Simulation summary

| Formula | Space group | Method | Result |
|---|---|---|---|
| orthorhombic Hg4S3Te | Amm2, #38 | LDA | unit-cell volume 431.1 Å³; number of formula units Z 2 |
| orthorhombic CaBi2 | Cmcm, #63 | PBEsol | unit-cell volume 357.9 Å³; number of formula units Z 4; volume per atom 29.83 Å³ |
| WN2 | P6422 | PBEsol | unit-cell volume (Z = 3) 187.5 Å³ |
| orthorhombic Hf2ZrMoSi2 | Fmm2, #42 | PBEsol | unit-cell volume (24 atoms) 411.7 Å³ |
| tetragonal BaSrPb2O6 | P4/mmm, #123 | r2SCAN | unit-cell volume 155.4 Å³; number of formula units Z 1 |
| V5O4F2 | P-3m1 | r²SCAN+rVV10 | unit-cell volume (11 atoms) 112.6 Å³ |
| cubic CsZnF3 (cesium zinc trifluoride) | Pm-3m, #221 | PBEsol | unit-cell volume (Z = 1) 74.21 Å³ |
| trigonal Al2PAs | P3m1, #156 | LDA | unit-cell volume (12 atoms) 253.7 Å³; volume per atom 21.14 Å³ |